{"compound": "La3Pt4Ge2", "space_group": "C2/m, no. 12", "method": "r2SCAN meta-GGA", "ħω_p (intraband, unscreened) [eV]": 2.92, "unscreened plasma energy (minimum over polarisation directions) [eV]": 2.22, "lowest plasmon frequency [eV]": 12.67, "negative of the ratio of the real to the imaginary part of the permittivity at 633 nm": 0.37, "solar absorptance α_s (opaque) [%]": 44, "visible transmittance T_vis at a film thickness of 10 nm [%]": 40}
{"compound": "Ba3Ag2Al7", "space_group": "R-3m, no. 166", "method": "r2SCAN meta-GGA", "ħω_p (intraband, unscreened) [eV]": 4.20, "unscreened plasma energy (minimum over polarisation directions) [eV]": 3.97, "lowest plasmon frequency [eV]": 11.05, "negative of the ratio of the real to the imaginary part of the permittivity at 633 nm": 0.23, "solar absorptance α_s (opaque) [%]": 37, "visible transmittance T_vis at a film thickness of 10 nm [%]": 22}
{"compound": "Fe2Ni3Ag", "space_group": "P4/mmm, no. 123", "method": "PBEsol+DMFT", "largest local d moment surviving at long times in the paramagnet [μ_B]": 2.235, "largest instantaneous d-shell magnetic moment [μ_B]": 2.581}
{"compound": "(0001) RbK2Pt8 surface", "space_group": "P63/mmc, no. 194", "method": "r2SCAN meta-GGA", "γ_surf [J/m²]": 0.94}
{"compound": "MgMnO2", "space_group": "C2/m, no. 12", "system": "neutral Li at an interstitial site, 32-site supercell", "method": "DFT (PBEsol)", "remark": "doubtful: the moment doesn't fit the electron count, so bands are partly filled on this k-mesh", "calculated width of the largest electronic gap close to E_F [eV]": 0.738, "calculated electronic gap between occupied and empty levels [eV]": 0.000}
{"compound": "Nb2MoSn", "space_group": "P42/mmc, no. 131", "method": "r2SCAN meta-GGA", "stiffness matrix element C11 [GPa]": 331, "stiffness matrix element C12 [GPa]": 126, "stiffness matrix element C13 [GPa]": 108, "stiffness matrix element C33 [GPa]": 377, "stiffness matrix element C44 [GPa]": 74.8, "stiffness matrix element C66 [GPa]": 59.6}
{"compound": "PbBiInCl6", "space_group": "P-31c, no. 163", "method": "r²SCAN+rVV10", "calculated direct gap E_g^dir [eV]": 2.42, "calculated band gap with SOC [eV]": 1.64}
{"compound": "ScIr3B2", "space_group": "P6/mmm, no. 191", "method": "r2SCAN meta-GGA", "calculated energy band gap [eV]": 0.00}
{"compound": "BaSbAs", "space_group": "Amm2, no. 38", "method": "r²SCAN+rVV10", "calculated energy band gap [eV]": 0.00}
{"compound": "MgNiAs", "space_group": "R-3m, no. 166", "method": "r2SCAN meta-GGA", "V_zz(Mg) [×10²¹ V/m²]": -0.25, "Mg quadrupolar asymmetry parameter η_Q": 0.00, "Mg NQCC (absolute value) [MHz]": 1.21, "highest ν_NQR(Mg) [MHz]": 0.362, "V_zz(Ni) [×10²¹ V/m²]": -1.88, "Ni quadrupolar asymmetry parameter η_Q": 0.00}
{"compound": "ordered Ba0.5Sr0.5RhSi", "space_group": "P4mm, no. 99", "method": "r²SCAN+rVV10", "Drude plasma frequency [eV]": 2.80, "square root of the mean-square Fermi velocity [×10⁵ m/s]": 4.13, "bulk resistivity × electron mean free path [×10⁻¹⁶ Ω m²]": 26.8, "minimum unscreened plasma frequency [eV]": 2.62, "max. plasma freq. [eV]": 3.14, "ρ_0λ along the best axis [×10⁻¹⁶ Ω m²]": 21.8}
{"compound": "Zn(NO3)2", "space_group": "R-3, no. 148", "system": "electron transport", "method": "r²SCAN+SOC", "remark": "The electrons are so heavy that they may hop rather than move in bands, which the calculation assumes", "Seebeck coefficient S at T = 600 K and doping concentration 1e+18 cm⁻³ [μV/K]": -839, "Seebeck coefficient S at T = 600 K and doping concentration 1e+19 cm⁻³ [μV/K]": -640, "Seebeck coefficient S at T = 600 K and doping concentration 1e+20 cm⁻³ [μV/K]": -442, "Seebeck coefficient S at T = 600 K and doping concentration 1e+21 cm⁻³ [μV/K]": -248}